Simulation summary

Ti3RhIr2Ga3 [P-62m]
functional: r2SCAN
(ρλ)_max (worst transport axis): 118 ×10⁻¹⁶ Ω m²

Ni5Sc6Ge [Cmmm]
functional: r2SCAN
(ρλ)_max (worst transport axis): 12.5 ×10⁻¹⁶ Ω m²

SnLa4CSb [Cmcm]
functional: r2SCAN
(ρλ)_max (worst transport axis): 73.8 ×10⁻¹⁶ Ω m²
transport spin polarization: 8 %

Cu2NiSe4 [P-1]
functional: r2SCAN
(ρλ)_max (worst transport axis): 32.0 ×10⁻¹⁶ Ω m²
transport spin polarization: 14 %